First-principles data

compound & symmetry & theory & result \\
\hline
Nb3WO8 & Cmmm & DFT (PBEsol) & unit-cell volume 275.4 Å³; number of atoms in the cell 24 \\
BaSrSiO4 & P3 & r2SCAN meta-GGA & unit-cell volume 219.1 Å³; number of formula units Z 2 \\
C14H10BrF3O4 & P-1 & r2SCAN+rVV10 & unit-cell volume 657.9 Å³; number of atoms in the cell 64; volume per atom 10.28 Å³ \\
GaAl2Sb3 & C222 & r2SCAN meta-GGA & unit-cell volume (Z = 4) 702.5 Å³ \\
IrPdNiSi6 & Imm2 & PET-OMat-S (machine-learned potential) & unit-cell volume (18 atoms) 269.0 Å³ \\
AlNiP & P6_3/mmc & DFT (PBEsol) & unit-cell volume (Z = 2) 80.85 Å³; volume per atom 13.47 Å³ \\
half-Heusler lithium zinc phosphide & - & r2SCAN meta-GGA & unit-cell volume 185.9 Å³; number of atoms in the cell 12 \\
Hg7Se5Te2 & R3m & MACE-MPA-0 (machine-learned potential) & unit-cell volume (hexagonal axes) 1379 Å³; number of atoms in the cell 42 \\
L21 MnRh2Ti & - & r2SCAN meta-GGA & unit-cell volume 229.3 Å³; number of formula units Z 4 \\
hafnium nitride (HfN) & P6_3/mmc & LAK & unit-cell volume (Z = 2) 47.13 Å³ \\
Cd4Zn2Se3STe2 & C2 & HSE06 hybrid DFT & unit-cell volume 679.5 Å³; number of formula units Z 2 \\
Ir4Bi4SeS3 & R3 & HSE06 hybrid DFT & unit-cell volume (hexagonal axes) 710.5 Å³; number of formula units Z 3 \\
Ti2Ni2Sn & P4_2/mnm & r2SCAN meta-GGA & unit-cell volume 293.6 Å³; number of formula units Z 4 \\
BST50 (BaSrTi2O6) & I4mm & DFT (PBEsol) & unit-cell volume (20 atoms) 246.5 Å³ \\
strontium titanate (SrTiO3) & Imma & DFT (PBE) & unit-cell volume (20 atoms) 244.5 Å³ \\
La8CrV7O32 & P1 & HSE06 hybrid DFT & unit-cell volume (48 atoms) 666.2 Å³ \\
NaInGa4Se8 & P-42m & r2SCAN meta-GGA & unit-cell volume 383.4 Å³; number of formula units Z 1 \\
NiPd5Si3 & Amm2 & DFT (PBEsol) & unit-cell volume (Z = 2) 242.2 Å³ \\
ZrAgGa & Amm2 & SevenNet-l3i5 (machine-learned potential) & unit-cell volume 112.3 Å³; number of atoms in the cell 6 \\
In2SeS & P-6m2 & PET-OMat-S+D3(BJ) (machine-learned potential) & unit-cell volume 222.9 Å³; number of formula units Z 2 \\
MgScPt & I4mm & r2SCAN meta-GGA & unit-cell volume (Z = 2) 111.9 Å³; volume per atom 18.65 Å³ \\
AgGaP2Se6 & C2 & r2SCAN+D3(BJ) & unit-cell volume (20 atoms) 472.0 Å³ \\
CsBa2IO6 & P4/nmm & DFT (PBE) & unit-cell volume 359.6 Å³; number of formula units Z 2 \\
CsI & Fm-3m & r2SCAN meta-GGA & unit-cell volume 472.3 Å³; number of atoms in the cell 8 \\
Ni4Nb2O9 & Pbcn & r2SCAN+U & unit-cell volume (Z = 4) 636.0 Å³ \\
Ba3SSe2 & P-3m1 & r2SCAN meta-GGA & unit-cell volume 212.7 Å³; number of atoms in the cell 6 \\
MgPtIn & F-43m & DFT (PBEsol) & unit-cell volume (12 atoms) 249.7 Å³ \\
Ti6Pt5Cu & C2/m & r2SCAN meta-GGA & unit-cell volume 364.8 Å³; number of atoms in the cell 24 \\
AuPO2 & R-3m & MACE-MPA-0 (machine-learned potential) & unit-cell volume (hexagonal axes, 12 atoms) 161.0 Å³; volume per atom 13.42 Å³ \\
RbHSeO4 & P212121 & r2SCAN meta-GGA & unit-cell volume (28 atoms) 447.7 Å³ \\
wurtzite magnesium telluride & P6_3mc & r2SCAN meta-GGA & unit-cell volume 135.3 Å³; number of atoms in the cell 4; volume per atom 33.83 Å³ \\
B2 titanium aluminide & Pm-3m & HSE06 hybrid DFT & unit-cell volume 31.64 Å³; number of formula units Z 1 \\